First-principles data

GGA-PBE predicts that Li₁₁Sn₃ (space group Immm) has a total magnetic moment of 0.00 μB per formula unit.

r²SCAN gives Tl₂Cr₉MoS₁₆ (space group P1̄) a net moment per formula unit of 0.00 μB.

r²SCAN predicts that La₈Sn₄O₃ (space group P4mm) (remark: the magnetic order is undecided) has a total magnetic moment of 1.18 μB per formula unit.

r²SCAN gives V8Ga4CN3 (space group P-3m1) a total spin moment of 0.00 μB per formula unit.

r²SCAN+rVV10 gives Au₃InBi₂ (space group Cmcm) a net magnetic moment of 0.00 μB/formula unit.

r²SCAN predicts that V₈FeNi₇Cu₈ (space group Pm) has a total spin moment per formula unit of 0.00 μB.

r²SCAN gives Th₃RuPt₂Al₃ (space group P6̄2c) a net moment of 0.00 μB per formula unit.

r²SCAN+rVV10 gives ZnMnCrTe3 (space group I4mm) a magnetic moment of 0.00 μB per formula unit.